Computed values

With HSE06, we obtain for LaAgSnSe3 (Cmcm) a calculated min. direct gap of 2.16 eV, a calculated E_g^SOC of 1.63 eV and a calculated minimum direct band gap with spin-orbit coupling of 2.10 eV.
With HSE06, we obtain for Sr2Nb2O7 (Cmc21) a calculated min. direct gap of 4.41 eV. In experiments on Sr2Nb2O7 (Cmc21), the band gap is 3.9 eV (layered perovskite).